Computed values

BaH<sub>3</sub>Pt [C2/c, no. 15] by an optimally tuned hybrid (PBE-based, with a spin-orbit correction) → calculated band gap indirectness (E<sub>dir</sub> − E<sub>g</sub>) from the optimally tuned hybrid 0.51 eV
AlNdO<sub>4</sub>Sr [I4mm, no. 107] by an optimally tuned hybrid (PBE-based) (remark: 4f levels left out) → calculated band gap indirectness (E<sub>dir</sub> − E<sub>g</sub>) from the optimally tuned hybrid 0.28 eV, tuned amount of Fock exchange in the short range 27.2 %, mean-square spread of the Wannier orbital chosen for optimal tuning 1.31 Å²
BaMg<sub>2</sub>Sb<sub>2</sub> [P-3m1, no. 164] by an optimally tuned hybrid (PBE-based, with a spin-orbit correction) → calculated band gap indirectness (E<sub>dir</sub> − E<sub>g</sub>) from the optimally tuned hybrid 0.76 eV
chalcopyrite CGSe by an optimally tuned hybrid (PBE-based, with a spin-orbit correction) → calculated band gap indirectness (E<sub>dir</sub> − E<sub>g</sub>) from the optimally tuned hybrid 0.00 eV